First-principles data

formula, symmetry, theory, E_above_hull [meV/atom], cohesive energy Ec [eV/atom], density of states at the Fermi energy [per eV per atom], bare linear specific-heat coefficient γb [mJ/(mol K²)], mass density [g/cm^3], formation energy per atom including spin-orbit coupling [eV/atom]
MnPt3, Cmmm, r²SCAN, 59, 5.52, 0.80, 7.60, 17.66, -0.433